Calculated properties

YMgSn [I4/mmm]; DFT-r2SCAN; DOS(EF): 0.33 per eV per atom
orthorhombic Br4 La4 O3 [Pmm2, #25]; DFT-r2SCAN; mean Bader charge on lanthanum atoms: 1.83 e; mean Bader charge on oxygen atoms: -1.35 e; mean Bader charge on bromine atoms: -0.77 e
tetragonal Pt9 Sc2 Zn1 [P4/mmm, #123]; DFT-r2SCAN; ωp: 4.53 eV; root mean square (RMS) electron velocity on the Fermi surface: 3.99 ×10⁵ m/s; ρ0λ product: 10.5 ×10⁻¹⁶ Ω m²; smallest principal plasma frequency: 3.64 eV; plasma frequency along the direction where it is highest: 4.91 eV; product of resistivity and electron mean free path along the most favourable axis: 8.96 ×10⁻¹⁶ Ω m²
orthorhombic Al1 Y3 Zn1 [Cmcm, #63]; DFT-r2SCAN; formation energy from the elements: -0.33 eV atom⁻¹
monoclinic B3 Ca8 N8 [C2/m, #12]; DFT-HSE06; calculated bandgap: 0.00 eV
tetragonal B2 Fe2 Ni1 [P4/mbm, #127]; r2SCAN+SOC; orbital moment μL of Ni for spins parallel to the a axis: 0.032 Bohr magnetons
O3-NaRhO2 [R-3m, #166]; DFT-HSE06; optical dielectric constant: 4.99; refractive index: 2.23; double refraction: 0.645; reflectivity below the band gap: 0.145; optical polarizability: 5.85 Å³ per formula unit
orthorhombic C2 Mn2 Y1 [Fddd, #70]; DFT-r2SCAN; real part ε1 of the complex permittivity for 633 nm light: 1.8; Im(ε) at 633 nm: 17
monoclinic Br1 Se4 V1 [C2/c, #15]; r2SCAN+SOC; hole-band spin splitting: 0.00 meV; linear-in-k valence-band spin-splitting parameter: 0.00 eV Å; conduction-band spin splitting Δc: 0.00 meV; spin-splitting parameter α of the conduction band: 0.00 eV Å
rutile FeF2; r2SCAN+U; hole effective mass along the c axis: 17 m_e
YNiZn11 [C2/m]; DFT-r2SCAN; ωp: 5.04 eV; root mean square (RMS) electron velocity on the Fermi surface: 6.18 ×10⁵ m/s; ρ0λ product: 13.0 ×10⁻¹⁶ Ω m²; smallest principal plasma frequency: 4.66 eV; plasma frequency along the direction where it is highest: 5.58 eV; product of resistivity and electron mean free path along the most favourable axis: 11.6 ×10⁻¹⁶ Ω m²
a-B36H37Si27 (2.069 g/cc); r2SCAN+rVV10 (remark: a learned potential made the glass); Young's modulus E: 105.305 GPa; mean coordination number: 5.177; mean bond length: 1.963 Å; formation energy: 0.134 eV atom⁻¹; pressure: 6.806 GPa
tetragonal Mg2 N2 Zn1 [I4/mmm, #139], at 300 K; DFT-r2SCAN; third- to second-order force ratio F3/F2 in percent at classical thermal displacements: 16; percentage of the inverse lifetime of heat-carrying phonons due to four-phonon collisions: 7; off-diagonal contribution to lattice thermal conductivity in percent: 1
tetragonal Cu3 Hf2 Rh1 [P4mm, #99], at 8 GPa; DFT-r2SCAN; density of states within about 0.2 eV of the Fermi energy: 0.453 states/eV per atom
PdCuAu [Cmcm]; DFT-r2SCAN; average Bader volume of Pd: 15.7 Å³; average Bader volume of Cu: 11.2 Å³; average Bader volume of Au: 17.3 Å³
LaAu [Pnma], (001) surface; DFT-r2SCAN; surface energy: 0.92 J/m^2